Calculations on Zr8V (space group I4/mmm) with PBEsol yield a unit cell volume (Z = 2) of 378.7 Å³ and a volume per atom of 21.04 Å³.
Calculations on GaAlBiSb (space group Cc) with PBEsol yield a unit cell volume of 485.2 Å³ and a number of atoms in the cell of 16.
Calculations on Rb2VMnF6 (space group Fm-3m) with LAK yield a unit cell volume (40 atoms) of 598.4 Å³ and a volume per atom of 14.96 Å³.
With r²SCAN, we obtain for TiV2Ru5Ge2 (space group P4/mbm) a unit cell volume (20 atoms) of 294.4 Å³.
With Buckingham (force field), we obtain for rutile TiO2 (space group P42/mnm) a unit cell volume of 60.73 Å³ and a number of atoms in the cell of 6.
Calculations on Ca2Mg5Si8O22(OH)2 (space group C2/m) with PBE0 yield a unit cell volume of 915.9 Å³ and a number of atoms in the cell of 82.
Calculations on Ni2Ga3 (space group P-3m1) with r²SCAN yield a unit cell volume (Z = 1) of 67.95 Å³.
Calculations on C6F4I2 (space group P21/c) with r2SCAN+D3(BJ) yield a unit cell volume (Z = 2) of 423.0 Å³.
Calculations on In2BiTe (space group R-3m) with r²SCAN yield a unit cell volume (hexagonal axes, 12 atoms) of 364.4 Å³ and a volume per atom of 30.37 Å³.
Calculations on cesium dititanate (space group C2/m) with SevenNet-0 (machine-learned potential) yield a unit cell volume (18 atoms) of 337.7 Å³.
Calculations on AgNi2Sn (space group Pmm2) with MACE-MPA-0 (machine-learned potential) yield a unit cell volume (Z = 2) of 119.8 Å³.
With r2SCAN+U, we obtain for V3B7O13I (space group F-43c) a unit cell volume of 1841 Å³ and a number of atoms in the cell of 192.